DFT results

Q: What does LDA give for YAlAs$_2$ [P4/mmm, no. 123]?
A: The unit cell volume (Z = 1) is 85.83 Å³.

Task: estimate the SevenNet-0 (machine-learned potential) result for LaScS$_2$ [P4/mmm, no. 123].
Answer: unit-cell volume 87.92 Å³, number of atoms in the cell 4 and volume per atom 21.98 Å³

Q: What does PET-OMat-S (machine-learned potential) give for Cd$_3$Zn$_2$S$_5$ [R3m, no. 160]?
A: The volume of the conventional unit cell (hexagonal axes, 30 atoms) is 711.2 Å³.

Task: estimate the LDA result for CoPt$_3$ [I4/mmm, no. 139].
Answer: cell volume (Z = 2) 110.0 Å³

Task: estimate the rVV10 result for Eu$_3$Bi$_2$S$_4$F$_4$ [I4/mmm, no. 139].
Answer: volume of the conventional unit cell (26 atoms) 542.9 Å³

Q: What does r2SCAN give for HfSnS$_4$ [Pc, no. 7]?
A: The cell volume V is 250.5 Å³ and the number of formula units Z is 2.

Q: What does r2SCAN give for half-Heusler LuPtBi [F$\bar{4}$3m, no. 216]?
A: The unit cell volume is 291.2 Å³ and the number of atoms in the cell is 12.

Task: estimate the r2SCAN+rVV10 result for La6Bi2SbTe3 [C2/m].
Answer: volume of the conventional unit cell (Z = 2) 835.7 Å³ and volume per atom 34.82 Å³